At the r2SCAN+rVV10 level, Bi$_{3}$Zr$_{2}$Te$_{4}$ (P-3) shows an average surface energy of the equilibrium crystal shape of 0.33 J m⁻², a percentage area of the main crystallographic form in the equilibrium habit of 53 %, a particle flatness (Wulff model) of 2.86, a degree of elongation of the equilibrium particle shape of 1, a Wulff shape sphericity Ψ of 0.78 and a formation energy ΔE$_{f}$ for a 5 nm crystallite of -0.538 eV/atom.
According to r2SCAN, BaTiP$_{2}$ (P4/nmm) has an average surface energy of the equilibrium crystal shape of 0.58 J m⁻², a percentage area of the main crystallographic form in the equilibrium habit of 45 %, a particle flatness (Wulff model) of 1.86, a degree of elongation of the equilibrium particle shape of 1, a Wulff shape sphericity Ψ of 0.86 and a formation energy ΔE$_{f}$ for a 5 nm crystallite of -1.126 eV/atom.
At the r2SCAN+rVV10 level, Y$_{3}$HgSe$_{2}$ (P-3m1) shows an average surface energy of the equilibrium crystal shape of 0.94 J m⁻², a particle flatness (Wulff model) of 1, a degree of elongation of the equilibrium particle shape of 1.06 and a formation energy ΔE$_{f}$ for a 5 nm crystallite of -1.366 eV/atom.
At the r2SCAN level, ordered Mg$_{0.75}$Zn$_{0.25}$S (Pmn2$_{1}$) shows an average surface energy of the equilibrium crystal shape of 0.668 J m⁻², a particle flatness (Wulff model) of 1.08 and a formation energy ΔE$_{f}$ for a 5 nm crystallite of -1.357 eV/atom.